First-principles data

When ErW(CN)8·4H2O [P4/nmm] is calculated with r²SCAN+rVV10 shifted to the HSE06 gap, the RI at 589 nm (polarization ⊥ c) is 0.98 and the refractive index for 589 nm light polarised parallel to the c-axis is 1.67.

In the lab, SrWO4 (I41/a) shows a refractive index of 1.8719 (at 589 nm, along c). In the lab, SrWO4 (scheelite, I41/a) shows a refractive index of 1.8765 (single crystal, at 808 nm, in the basal plane, minimum deviation prism). We ran r²SCAN shifted to the HSE06 gap on strontium tungstate [Cmc21] and found that its refractive index for 589 nm light polarised parallel to the a-axis is 2.20, its RI at 589 nm (along b) is 2.23 and its refractive index for 589 nm light polarised parallel to the c-axis is 2.21.

When BaRh4Se8 [C2/m] is calculated with r²SCAN shifted to the HSE06 gap, the refractive index n for 589 nm light polarised at 6° to the c axis is 4.20, the RI at 589 nm (along b) is 4.83 and the refractive index nearly perpendicular to (100) at a wavelength of 589 nm is 5.29.

We ran r²SCAN shifted to the HSE06 gap on BaNi2S4 [P21/m] and found that its index of refraction at 589 nm for light polarized perpendicular to the ab-plane is 3.11, its RI at 589 nm (along b) is 3.32 and its refractive index for 589 nm light polarised parallel to the a-axis is 3.91.

When (NH4)2NbOF5 [C2/c] is calculated with r²SCAN+rVV10 shifted to the HSE06 gap, the refractive index nearly perpendicular to (100) at a wavelength of 589 nm is 1.53, the RI at 589 nm (along b) is 1.56 and the refractive index n for 589 nm light polarised at 7° to the c axis is 1.67.

When C7H14INaO6 [C2221] is calculated with r²SCAN+rVV10 shifted to the HSE06 gap, the refractive index for 589 nm light polarised parallel to the a-axis is 1.62, the RI at 589 nm (along b) is 1.61 and the refractive index for 589 nm light polarised parallel to the c-axis is 1.63.

When Tl4Y3US8 [R-3m] is calculated with r²SCAN+rVV10 shifted to the HSE06 gap, the RI at 589 nm (polarization ⊥ c) is 2.40 and the refractive index for 589 nm light polarised parallel to the c-axis is 2.58.

We ran r²SCAN+rVV10 shifted to the HSE06 gap on AlAsSe3 [C2/m] and found that its refractive index for 589 nm light polarised parallel to the c-axis is 2.58, its RI at 589 nm (along b) is 2.93 and its refractive index n at 589 nm for polarisation normal to (100) is 3.10.

When WMoSe3S [P3m1] is calculated with r²SCAN+rVV10 shifted to the HSE06 gap, the RI at 589 nm (polarization ⊥ c) is 4.94 and the refractive index for 589 nm light polarised parallel to the c-axis is 3.38.

When AuTiS2 [P63/mmc] is calculated with r²SCAN shifted to the HSE06 gap, the RI at 589 nm (polarization ⊥ c) is 2.35 and the refractive index for 589 nm light polarised parallel to the c-axis is 3.64.

We ran r²SCAN shifted to the HSE06 gap on AcRe2O8Br [C2/m] and found that its RI at 589 nm (along b) is 1.84, its refractive index for 589 nm light polarised parallel to the a-axis is 1.85 and its index of refraction at 589 nm for light polarized perpendicular to the ab-plane is 1.91.

When C14H12N2O4S [P21] is calculated with r²SCAN+rVV10 shifted to the HSE06 gap, the refractive index for 589 nm light polarised at an angle of 6° to the a-axis is 1.58, the RI at 589 nm (along b) is 1.93 and the n(589 nm) nearly ⊥ ab is 1.99.

When V4O5F7 [P1] is calculated with r²SCAN+U shifted to the HSE06 gap, the refractive index for 589 nm light polarised at an angle of 43° to the a-axis is 1.69, the n (λ = 589 nm, E at 49° to b) is 2.01 and the refractive index n for 589 nm light polarised at 21° to the c axis is 2.23.

When Rb3YAc2O6 [C2/m] is calculated with r²SCAN shifted to the HSE06 gap, the index of refraction at 589 nm for light polarized perpendicular to the ab-plane is 1.83, the refractive index for 589 nm light polarised parallel to the a-axis is 1.89 and the RI at 589 nm (along b) is 1.89.

When RbCeMnS3 [Cmcm] is calculated with r²SCAN+rVV10 shifted to the HSE06 gap, the refractive index for 589 nm light polarised parallel to the a-axis is 2.14, the RI at 589 nm (along b) is 1.96 and the refractive index for 589 nm light polarised parallel to the c-axis is 2.14.

We ran r²SCAN shifted to the HSE06 gap on CaIn2As2O7 [R32] and found that its RI at 589 nm (polarization ⊥ c) is 1.87 and its refractive index for 589 nm light polarised parallel to the c-axis is 1.78.